DFT results

formula  functional  hole barrier from the first layer into the second [eV]  theoretical first layer's gap [eV]  theoretical second layer's gap [eV]
YScO3/KTaO3 on KTaO3(001)  a dielectric-dependent hybrid with spin–orbit coupling  0.044  6.529  3.775
Zn0.875Cd0.125Se/Ge on GaAs(110)  HSE06 with spin–orbit coupling  -1.463  2.143  0.711
interface of lanthanum indate with BiGaxIn1−xO3 (x = 0.25), (001) orientation, at the in-plane lattice constant of BiGa0.25In0.75O3  a dielectric-dependent hybrid with spin–orbit coupling  -0.580  4.895  3.538
interface of KTaxNb1−xO3 (x = 0.5) with KxNa1−xNbO3 (x = 0.5), (001) orientation, at the in-plane lattice constant of SrTiO3  a dielectric-dependent hybrid with spin–orbit coupling  -0.117  3.38  3.11
interface of PbZrxSn1−xO3 (x = 0.75) with LaxBi1−xScO3 (x = 0.5), (001) orientation, at the in-plane lattice constant of BaSnO3  a dielectric-dependent hybrid with spin–orbit coupling  0.014  3.494  3.858
interface of GaAs0.125P0.5625Sb0.3125 with germanium, (110) orientation, at the in-plane lattice constant of Ge  HSE06 with spin–orbit coupling  -0.390  1.43  0.716
interface of Ba0.5Ca0.5Hf0.25Ti0.75O3 with barium titanate, (001) orientation, at the in-plane lattice constant of AgNbO3  a dielectric-dependent hybrid with spin–orbit coupling  -0.433  3.625  3.197
interface of In0.375Ga0.625P0.5Sb0.5 with ZnxMg1−xSe (x = 0.0625), (110) orientation, at the in-plane lattice constant of InP  HSE06 with spin–orbit coupling  2.144  0.885  3.410